Calculated properties

P21/c MoO2(100) on P3121 GeO2(10-10) / r2SCAN+rVV10 / minimum interfacial distance: 1.76 angstrom
Cu (111)/SnS (100) interface / r2SCAN+rVV10 / minimum interfacial distance: 2.55 angstrom / interfacial dipole energy: 0.89 eV
FeNi₃ (111)/RuGa₂ (010) interface / r2SCAN+rVV10 / minimum interfacial distance: 2.33 angstrom / interfacial dipole energy: 0.28 eV
Sb₂Te (0001)/RuP₂ (010) interface / r2SCAN+rVV10 / minimum interfacial distance: 2.55 angstrom / interfacial dipole energy: -0.57 eV
TiC (100)/LiRhO₂ (0001) interface / r2SCAN+rVV10 / minimum interfacial distance: 2.10 angstrom / interfacial dipole energy: 1.98 eV
Ni₂Si (001)/ScTaO₄ (110) interface / r2SCAN+rVV10 / minimum interfacial distance: 1.67 angstrom / interfacial dipole energy: 0.49 eV
Fd-3m NdPt2(111) on P42/mnm ZnSb2O6(101) / r2SCAN+rVV10 / minimum interfacial distance: 2.15 angstrom / interfacial dipole energy: -2.35 eV
HgIn (011̄2)/Sr₂Sn (100) interface / r2SCAN+rVV10 / minimum interfacial distance: 2.97 angstrom / interfacial dipole energy: 2.02 eV
Pm-3m HfRu(100) on I4/m Ga2Te5(101), fit 2 / r2SCAN+rVV10 / minimum interfacial distance: 2.83 angstrom / interfacial dipole energy: -0.780 eV
Mg (0001)/6H SiC (0001)B interface / r2SCAN+rVV10 / minimum interfacial distance: 2.39 angstrom / interfacial dipole energy: -1.40 eV
I4/mcm Zr2Ni(110) on R-3 CaPtF6(01-12) / r2SCAN+rVV10 / minimum interfacial distance: 1.94 angstrom / interfacial dipole energy: -2.27 eV
Co₂AlSi₂ (112̄0)/ScN (100) interface / r2SCAN+rVV10 / minimum interfacial distance: 1.83 angstrom / interfacial dipole energy: 1.87 eV